Computed values

With DFT (LDA), we obtain for orthorhombic TaNiGe (tantalum nickel germanide) in #62 a conventional cell volume (Z = 4) of 162.6 Å³.

With rev-vdW-DF2, we obtain for triclinic BrCl<sub>7</sub>O<sub>2</sub> in #1 a conventional cell volume of 257.7 Å³ and a number of formula units Z of 1.

Calculations on tetragonal VCo<sub>2</sub>Zn intermetallic in #123 with r2SCAN-L yield a conventional cell volume of 46.58 Å³, a number of atoms in the cell of 4 and a volume per atom of 11.65 Å³.

With DFT-r2SCAN, we obtain for trigonal PdAuPb<sub>2</sub> intermetallic in #164 a conventional cell volume (4 atoms) of 95.28 Å³.

With DFT-r2SCAN, we obtain for orthorhombic Hf<sub>2</sub>CrN (hafnium chromium nitride) in #71 (remark: doubtful: the run may have ended in a false, metastable or unconverged electronic or spin state) a conventional cell volume of 121.5 Å³ and a number of atoms in the cell of 8.

Calculations on rhombohedral TaWCN in #160 with DFT-PBEsol yield a conventional cell volume (hexagonal axes) of 128.1 Å³ and a number of atoms in the cell of 12.

With DFT-HSE06, we obtain for cubic ordered Mg<sub>0.25</sub>Cd<sub>0.75</sub>O in #215 a conventional cell volume (8 atoms) of 120.5 Å³.

Calculations on monoclinic AlInPAs in #8 with DFT-PBE yield a conventional cell volume of 593.2 Å³ and a number of formula units Z of 6.

Calculations on tetragonal nickel chromite with r2SCAN+U yield a conventional cell volume of 287.3 Å³ and a number of formula units Z of 4.

With MACE-MPA-0+D3(BJ) (machine-learned potential), we obtain for orthorhombic ordered In<sub>0.25</sub>Ga<sub>0.25</sub>Al<sub>0.5</sub>Sb in #25 a conventional cell volume (8 atoms) of 241.3 Å³.

Calculations on Zr2V2MoSn in Cmcm with DFT-PBE yield a conventional cell volume (Z = 4) of 439.2 Å³.

Calculations on tetragonal ordered Mg<sub>0.5</sub>Zn<sub>0.5</sub>Te in #122 with PET-OMAD-S (machine-learned potential) yield a conventional cell volume (16 atoms) of 489.4 Å³.